First-principles data

| Formula | Space group | Case | Theory | Remark | Result |
|---|---|---|---|---|---|
| CdClCs2I3 | Immm, No. 71 | - | r²SCAN+rVV10 | - | atomic volume 42.4 A^3/atom |
| P42/mmc PtS(101) on Fm-3m CaF2(111) | - | - | r²SCAN+rVV10 | - | work of separation 0.60 J/m²; shortest nearest-neighbor distance across the interface 2.07 Å; interface dipole Δ 0.98 eV |
| AlBBaF2O3 | P-62c, No. 190 | p-type conduction | HSE06 + spin-orbit coupling | The holes are so heavy that they may hop rather than move in bands, which the calculation assumes | Seebeck coefficient (1e+18 cm⁻³ doping, 900 K) 879 uV/K; Seebeck coefficient (1e+19 cm⁻³ doping, 900 K) 681 uV/K; Seebeck coefficient (1e+20 cm⁻³ doping, 900 K) 482 uV/K; Seebeck coefficient (1e+21 cm⁻³ doping, 900 K) 283 uV/K |
| Br4KPdTl | Pmmm, No. 47 | - | r²SCAN+rVV10 | - | m*h,a 1.3 m0; b-axis hole effective mass 2.0 m0; hole mass parallel to the c-axis 2.8 m0 |
| YbCd4O(BO3)3 | Cm | - | DFT (r2SCAN) | - | valence-band effective DOS at room temperature 5.6e+20 cm^-3; energy separation to the next valence band of the same spin 0.00 eV; energy separation between the spin-up and spin-down valence-band maxima 0.01 eV |
| Ge2Ni | Fm-3m, No. 225 | - | DFT (r2SCAN) | - | atomic volume 15.3 A^3/atom |
| amorphous Al61Ti39 oxide | - | - | r²SCAN+rVV10 | a learned potential made the glass | volumetric mass density 3.566 g/cc; Young's modulus E 153.743 GPa; average cation coordination 5.065; average bond length d_avg 1.876 Å; formation energy per atom -3.253 eV/atom |
| Cl2OPu | Immm, No. 71 | - | r²SCAN+rVV10 | - | ΔHf -2.61 eV/atom |
| Ca2GaSr | Cmcm, No. 63 | - | DFT (r2SCAN) | - | atomic volume 35.5 A^3/atom |
| O10Rb4U3 | Cmmm, No. 65 | - | r²SCAN+U | - | E above hull 20 meV per atom; ρ_calc 6.82 g/cc |
| Al2GeN4Zn | Pmn2_1, No. 31 | temperature: 300 | DFT (r2SCAN) | - | lattice thermal conductivity along the c axis at room temperature (BTE, r2SCAN) 74.42 W/mK |
| Br12CsLi3Sn4 | Im-3, No. 204 | - | r²SCAN+rVV10 | - | Cs-site Vzz 0.00 ×10²¹ V/m²; Li-site Vzz 0.18 ×10²¹ V/m²; EFG asymmetry parameter η at the Li site 0.09; modulus of the lithium nuclear quadrupole coupling e²Qq/h 0.174 MHz; highest zero-field quadrupole resonance frequency of the Li nuclei 0.087 MHz; Sn-site Vzz 0.61 ×10²¹ V/m² |
| C12H16Br2MnN8 | C2/c, No. 15 | - | r²SCAN+rVV10 | - | Mn-site Vzz 6.26 ×10²¹ V/m²; EFG asymmetry parameter η at the Mn site 0.10; modulus of the manganese nuclear quadrupole coupling e²Qq/h 50.0 MHz; highest zero-field quadrupole resonance frequency of the Mn nuclei 15.0 MHz; Br-site Vzz 8.12 ×10²¹ V/m²; EFG asymmetry parameter η at the Br site 0.30 |
| BaWO2F4 | P2/c | - | DFT (r2SCAN) | - | E above hull 0.0 meV per atom; E_coh 5.66 eV/atom; ρ_calc 5.70 g/cc; heat of formation with spin-orbit effects included -3.249 eV/atom |
| PbTe(111) [Fm-3m] covered by MoS2(0001) [P6_3/mmc], lattice match 2 | - | - | r²SCAN+rVV10 with HSE06 band edges | - | valence band offset (MoS2 relative to PbTe) -0.940 eV; conduction band offset (MoS2 relative to PbTe) 0.121 eV |
| Pb3S4Se2Sn3 | P3m1, No. 156 | - | DFT-PBEsol | without LO-TO splitting | highest Γ-point phonon frequency 231 cm-1 |